Computed values

alpha-CoI₂ / HSEsol / ΔEf: -0.5 eV per atom; vs expt.: formation enthalpy -88.7 kJ/mol (298 K)
Zr₇Co₂Rh₂ (space group Imm2) / r²SCAN / net magnetization: 0.0 μB per atom
KMnHP₃O₁₀ (space group P1̄) / r²SCAN+U / CBM effective mass: 4.00 m_e
Pmmn Cu₃Al(001)/Pnma SrCaSn(001) interface / r²SCAN+rVV10 / shortest distance across the interface: 2.68 Å / interface dipole barrier: 2.12 eV
Cu5V2O8 (space group P21/c) / Boltzmann equation in r²SCAN+U / proportion of κ_lat due to intermode phonon tunnelling at 300 K (Boltzmann transport, r²SCAN+U): 21.88 % / average phonon linewidth-to-frequency ratio at 300 K from the Boltzmann transport equation with r2SCAN+U: 4.35 %
Nb₂FePtSn₂ (space group I4̄2d) / r²SCAN / CBM effective mass: 0.32 m_e
TlAu(IO₃)₄ (space group C2) / r²SCAN / number of 5p electrons per iodine atom in filled states: 2.3 / centre of gravity of the occupied I 5p states with respect to the top of the valence band: -5.22 eV / number of 2p electrons per oxygen atom in filled states: 4.9 / centre of gravity of the occupied O 2p states with respect to the top of the valence band: -2.63 eV
MgBeZnTe₃ (space group P3m1) / HSE06 / lattice constant a: 4.276 Å / c: 10.69 Å
Mn2PdS4 (space group Fd-3m) / r²SCAN with spin–orbit coupling / orbital contribution to the Mn magnetic moment with spins oriented along the a axis: -0.002 μB / orbital contribution to the Pd magnetic moment with spins oriented along the a axis: 0.062 μB
WCoP (space group Pnma), (210) surface plane, terminated by P over W / r²SCAN / isotropic part of the surface stress tensor (positive for tension): 3.8 N/m
MnFe₂Sn₃ (space group Cmmm) / r²SCAN / density ρ: 7.74 g/cm3
Rb₃HSe₂O₈ (space group C2/c), n-type conduction / r²SCAN with spin–orbit coupling / thermoelectric power at 600 K and a carrier density of 1e+18 cm⁻³: -512 uV/K / thermoelectric power at 600 K and a carrier density of 1e+19 cm⁻³: -316 uV/K / thermoelectric power at 600 K and a carrier density of 1e+20 cm⁻³: -138 uV/K